According to DFT-r2SCAN, Cu₄ZnCdGe₂S₂Se₆ (space group No. 8) has an average volume per atom of 21.6 Å3/atom. At the DFT-r2SCAN level, Y₄Cu₄Se₃STe₄ (space group No. 6) shows an average volume per atom of 26.4 Å3/atom. According to DFT-r2SCAN, Sr₃Au₄Zn₂Al₂ (space group No. 164) has an average volume per atom of 24.6 Å3/atom. At the DFT-r2SCAN level, the TiN/AlGaAs₂(110) metal-semiconductor junction shows a specific interface energy γ_i of 1.75 J m-2. According to HSEsol, Cs₄Sb₂IBrCl₁₀ (space group No. 65) has a magnetization M of 0.00 μB/atom. At the r2SCAN+rVV10 level, the Hf₂Te(100)/CaCrO₄(101) interface shows a shortest nearest-neighbour distance across the interface of 2.00 angstrom and an interface dipole of 0.69 eV. According to DFT-r2SCAN, LaSc₂Pt₂ (space group No. 139) has a DOS at E_F of 1.26 per eV per atom. According to DFT-r2SCAN, HfZr₂IrCu₂Al₃ (space group No. 38) has a nearest-neighbour bond length d(Cu–Al) of 2.50 angstrom, a nearest-neighbour bond length d(Ir–Al) of 2.59 angstrom, a nearest-neighbour bond length d(Hf–Ir) of 2.71 angstrom and a nearest-neighbour bond length d(Zr–Ir) of 2.75 angstrom. At the DFT-HSE06 level, electrons in dysprosium(III) oxide (Dy₂O₃) (space group No. 164) shows a thermopower S with 1e+18 carriers/cm³ at 600 K of -626 μV/K, a thermopower S with 1e+19 carriers/cm³ at 600 K of -429 μV/K, a thermopower S with 1e+20 carriers/cm³ at 600 K of -242 μV/K and a thermopower S with 1e+21 carriers/cm³ at 600 K of -125 μV/K. According to r2SCAN+U+rVV10, V₂OF₇ (space group No. 8) has a bandgap pressure coefficient α_P of 136 meV/GPa, a calculated V(dE_g/dV) of -1.02 eV, a calculated rate of change of the minimum vertical gap with the natural logarithm of volume of -1.15 eV, a d(log moment)/d(log volume) of -0.10 and a bulk modulus under hydrostatic loading of 7.5 GPa. According to r2SCAN+rVV10, KMnZrSe₃ (space group No. 63) has a calculated band gap E_g of the nonmetallic spin channel of 0.90 eV. At the r2SCAN+rVV10 level, La₄Cu₃Bi₈ (space group No. 115) shows an electron occupation of the 5d subshell per lanthanum atom of 2.2, an electron occupation of the 4f subshell per lanthanum atom of 0.2, an E_F-referenced center of mass of the occupied La 4f partial DOS of -1.37 eV, an electron occupation of the 3d subshell per copper atom of 9.8, an E_F-referenced center of mass of the occupied Cu 3d partial DOS of -3.12 eV and an electron occupation of the 6s subshell per bismuth atom of 1.7. According to DFT-r2SCAN, Gd₄N₂Se₃ (space group No. 12) has a V_zz at the N nucleus of -1.97 ×10²¹ V/m², a η_Q(N) of 0.27, a magnitude of the N quadrupole coupling constant of 0.976 MHz and a highest N NQR frequency of 0.799 MHz. At the DFT-r2SCAN level, Y₄InGa (space group No. 11) shows an electron occupation of the 4d subshell per yttrium atom of 2.0, an E_F-referenced center of mass of the occupied Y 4d partial DOS of -1.36 eV, an electron occupation of the 5s subshell per indium atom of 1.2, an E_F-referenced center of mass of the occupied In 5s partial DOS of -5.57 eV, an electron occupation of the 5p subshell per indium atom of 2.6 and an E_F-referenced center of mass of the occupied In 5p partial DOS of -1.51 eV. At the rev-vdW-DF2 level, ZnSiS (space group No. 156) shows a calculated density of 4.168 g cm⁻³, an avg. NN distance r_NN of 2.511 angstrom, an a-axis lattice constant of 3.437 angstrom, a c-axis lattice parameter of 4.887 angstrom and a mean Zn-site bond distance (CN = 12) of 3.028 angstrom. According to DFT-r2SCAN, W₃Al₄Ge₂ (space group No. 5) has an average volume per atom of 15.0 Å3/atom. At the r2SCAN with HSE06 band edges level, the Er₅Ga₃/ZnO(0001̄) metal-semiconductor junction (remark: this method failed its lab check; 4f levels left out) shows a Schottky barrier height for electrons of -0.76 eV and a Schottky barrier height for holes of 3.26 eV. At the r2SCAN+rVV10 with HSE06 band edges level, BP(110) on a SrMg₂As₂(0001) substrate, lattice match 2 shows a valence-band edge of BP above that of SrMg₂As₂ of -0.698 eV and a conduction-band edge of BP above that of SrMg₂As₂ of -0.606 eV. According to DFT-HSE06, Cu on Zn's site next to a vacancy of Zn in wurtzite ZnO (space group P63mc) has an E_b (positive = bound) for p-type limit, E_F = E_v of 0.19 eV, an E_b (positive = bound) for E_F = E_v + E_g/2 of 0.27 eV, an E_b (positive = bound) for n-type limit, E_F = E_c of 0.27 eV and an E_b (positive = bound) for neutral defects of 0.35 eV. At the r2SCAN+U level, SrCrO(AsO₄) (space group No. 15) shows a magnetization M of 0.00 μB/atom. According to AM05, SrLa₂Se₂F₄ (space group No. 139) (remark: doubtful: it includes the strain energy of another functional's geometry) has a ΔE_f of -3.25 eV/atom. At the DFT-r2SCAN level, Sr2Rh4Bi3Sb (space group P-4m2) shows a DOS at E_F of 0.53 per eV per atom. According to DFT-r2SCAN, chromium germanium carbide (Cr₂GeC) (space group No. 166) has a calculated density of 6.48 g cm⁻³, a ΔE vs. competing phases of 27 meV atom⁻¹, a crystal binding energy relative to isolated atoms of 4.63 eV/atom and a total density of states (TDOS) at E_F of 0.57 per eV per atom. When Cr2GeC (211 MAX phase, P63/mmc) is measured, the density is 6.9 g/cm³. According to DFT-r2SCAN, MgRhZn₄ (space group No. 51) has a CIE L* of 80, an a* value of 2, a b* of 1 and a C* (CIELAB color) of 2.